DFT results

## 1T-ZrTe2 (space group #164)
HSE06 with spin–orbit coupling results
a-axis Seebeck coefficient α_a (undoped, T = 300 K): -18 μV K⁻¹
a-axis Seebeck coefficient α_a (undoped, T = 600 K): -33 μV K⁻¹
a-axis Seebeck coefficient α_a (undoped, T = 900 K): -42 μV K⁻¹
S_c (undoped, 300 K): -5 μV K⁻¹
S_c (undoped, 600 K): 0 μV K⁻¹
S_c (undoped, 900 K): 11 μV K⁻¹

## SrMg5Sb4 (space group P-3m1)
HSE06 with spin–orbit coupling results
undoped Seebeck coefficient at 600 K: -155 μV K⁻¹
undoped Seebeck coefficient at 900 K: -164 μV K⁻¹

## CaGa2P2 (space group #194)
r²SCAN with spin–orbit coupling results
remark: The undoped crystal's own electrons and holes change the coefficient by 10 μV/K or more up to 10¹⁸ per cm³ at 600 K and up to 10¹⁹ at 900 K, and the second set's often at heavier doping and lower temperature too. Those values hang on the gap, and on giving electrons and holes the same relaxation time. r2SCAN usually makes a gap too narrow. HSE06 gives these bands a gap of 0.76 eV
a-axis Seebeck coefficient α_a (undoped, T = 300 K): -331 μV K⁻¹
a-axis Seebeck coefficient α_a (undoped, T = 600 K): -258 μV K⁻¹
a-axis Seebeck coefficient α_a (undoped, T = 900 K): -226 μV K⁻¹
S_c (undoped, 300 K): 725 μV K⁻¹
S_c (undoped, 600 K): 384 μV K⁻¹
S_c (undoped, 900 K): 273 μV K⁻¹

## cubic perovskite CsYbF3
r²SCAN with spin–orbit coupling results
remark: The undoped crystal's own electrons and holes change the coefficient by 10 μV/K or more up to 10²¹ per cm³ at 300 K, up to 10²¹ at 600 K and up to 10²¹ at 900 K, and the second set's often at heavier doping and lower temperature too. Those values, of which some even have their sign reversed, hang on the gap, and on giving electrons and holes the same relaxation time. r2SCAN can close a real gap. HSE06 gives these bands a gap of 1.18 eV; The holes are so heavy that they may hop rather than move in bands, which the calculation assumes
undoped Seebeck coefficient at 300 K: -40 μV K⁻¹
undoped Seebeck coefficient at 600 K: -35 μV K⁻¹
undoped Seebeck coefficient at 900 K: -41 μV K⁻¹

## SrP3 (space group C2/m)
r²SCAN with spin–orbit coupling results
remark: The undoped crystal's own electrons and holes change the coefficient by 10 μV/K or more up to 10¹⁸ per cm³ at 600 K and up to 10¹⁹ at 900 K, and the second set's often at heavier doping and lower temperature too. Those values, of which some even have their sign reversed, hang on the gap, and on giving electrons and holes the same relaxation time. r2SCAN usually makes a gap too narrow. HSE06 gives these bands a gap of 0.96 eV
undoped Seebeck coefficient at 300 K: -157 μV K⁻¹
undoped Seebeck coefficient at 600 K: -110 μV K⁻¹
undoped Seebeck coefficient at 900 K: -97 μV K⁻¹

## CdZn3Te4 (space group #215)
r²SCAN with spin–orbit coupling results
undoped Seebeck coefficient at 900 K: -447 μV K⁻¹

## KPt2S3 (space group #166)
r²SCAN with spin–orbit coupling results
remark: The undoped crystal's own electrons and holes change the coefficient by 10 μV/K or more up to 10¹⁸ per cm³ at 900 K, and the second set's often at heavier doping and lower temperature too. Those values hang on the gap, and on giving electrons and holes the same relaxation time. r2SCAN usually makes a gap too narrow. HSE06 gives these bands a gap of 2.03 eV
undoped Seebeck coefficient at 900 K: -602 μV K⁻¹

## HgCdTe2 (space group #31)
HSE06 with spin–orbit coupling results
S_c (undoped, 300 K): -697 μV K⁻¹
S_c (undoped, 600 K): -339 μV K⁻¹
S_c (undoped, 900 K): -224 μV K⁻¹

## CsAu(NH3) (space group #15)
r²SCAN with spin–orbit coupling results
remark: The undoped crystal's own electrons and holes change the coefficient by 10 μV/K or more up to 10¹⁸ per cm³ at 900 K, and the second set's often at heavier doping and lower temperature too. Those values hang on the gap, and on giving electrons and holes the same relaxation time. r2SCAN usually makes a gap too narrow. HSE06 gives these bands a gap of 1.08 eV
undoped Seebeck coefficient at 600 K: -96 μV K⁻¹
undoped Seebeck coefficient at 900 K: -94 μV K⁻¹

## AuInS2 (space group P63/mmc)
r²SCAN with spin–orbit coupling results
remark: The undoped crystal's own electrons and holes change the coefficient by 10 μV/K or more up to 10¹⁸ per cm³ at 900 K, and the second set's often at heavier doping and lower temperature too. Those values hang on the gap, and on giving electrons and holes the same relaxation time. r2SCAN usually makes a gap too narrow. HSE06 gives these bands a gap of 1.82 eV
a-axis Seebeck coefficient α_a (undoped, T = 900 K): -356 μV K⁻¹
S_c (undoped, 900 K): -257 μV K⁻¹

## O1-NiO2 (space group P-3m1)
r²SCAN+U with spin–orbit coupling results
remark: The undoped crystal's own electrons and holes change the coefficient by 10 μV/K or more up to 10¹⁸ per cm³ at 900 K, and the second set's often at heavier doping and lower temperature too. Those values hang on the gap, and on giving electrons and holes the same relaxation time. HSE06 gives these bands a gap of 2.49 eV
undoped Seebeck coefficient at 900 K: -403 μV K⁻¹

## Bi4TeS5 (space group #12)
r²SCAN with spin–orbit coupling results
remark: The undoped crystal's own electrons and holes change the coefficient by 10 μV/K or more up to 10¹⁸ per cm³ at 300 K, up to 10²⁰ at 600 K and up to 10²⁰ at 900 K, and the second set's often at heavier doping and lower temperature too. Those values, of which some even have their sign reversed, hang on the gap, and on giving electrons and holes the same relaxation time. r2SCAN usually makes a gap too narrow. HSE06 gives these bands a gap of 0.33 eV
Seebeck coefficient S of the undoped material at 600 K along the principal axis of lowest conductivity: 340 μV K⁻¹
Seebeck coefficient S of the undoped material at 900 K along the principal axis of lowest conductivity: 289 μV K⁻¹

## K3Ag3As2 (space group #166)
HSE06 with spin–orbit coupling results
undoped Seebeck coefficient at 900 K: -600 μV K⁻¹

## NaCu3Te2 (space group #166)
HSE06 with spin–orbit coupling results
a-axis Seebeck coefficient α_a (undoped, T = 600 K): -193 μV K⁻¹
a-axis Seebeck coefficient α_a (undoped, T = 900 K): -152 μV K⁻¹
S_c (undoped, 600 K): -762 μV K⁻¹
S_c (undoped, 900 K): -601 μV K⁻¹

## Ba2ZnBiSb (space group #36)
r²SCAN with spin–orbit coupling results
remark: The undoped crystal's own electrons and holes change the coefficient by 10 μV/K or more up to 10¹⁸ per cm³ at 300 K, up to 10¹⁹ at 600 K and up to 10¹⁹ at 900 K, and the second set's often at heavier doping and lower temperature too. Those values, of which some even have their sign reversed, hang on the gap, and on giving electrons and holes the same relaxation time. r2SCAN usually makes a gap too narrow. HSE06 gives these bands a gap of 0.25 eV
undoped Seebeck coefficient at 300 K: -79 μV K⁻¹
undoped Seebeck coefficient at 600 K: -38 μV K⁻¹
undoped Seebeck coefficient at 900 K: -23 μV K⁻¹

## BeSiSb2 (space group #122)
r²SCAN with spin–orbit coupling results
remark: The undoped crystal's own electrons and holes change the coefficient by 10 μV/K or more up to 10¹⁸ per cm³ at 600 K and up to 10¹⁹ at 900 K, and the second set's often at heavier doping and lower temperature too. Those values hang on the gap, and on giving electrons and holes the same relaxation time. r2SCAN usually makes a gap too narrow. HSE06 gives these bands a gap of 0.73 eV
a-axis Seebeck coefficient α_a (undoped, T = 300 K): 84 μV K⁻¹
a-axis Seebeck coefficient α_a (undoped, T = 600 K): 54 μV K⁻¹
a-axis Seebeck coefficient α_a (undoped, T = 900 K): 39 μV K⁻¹
S_c (undoped, 300 K): 306 μV K⁻¹
S_c (undoped, 600 K): 162 μV K⁻¹
S_c (undoped, 900 K): 113 μV K⁻¹